First-principles data

Compound; Space group; Functional; Remark; Mixing energy relative to Sr3NSb and Mg3NSb in the Pm-3m structure [meV atom⁻¹]
SrMg5N2Sb2; I4/mmm, tetragonal; SCAN; doubtful: the cell and its end members may not have kept one structure; 80.08